Crystal; Space group; Functional; Result
face-centered cubic neodymium; -; DFT (r2SCAN); "conventional cell volume 142.1 Å³; number of atoms in the cell 4"
tetragonal Sr2Pt3AuSn4; P-4m2; DFT (PBEsol); volume of the unit cell (10 atoms) 231.0 Å³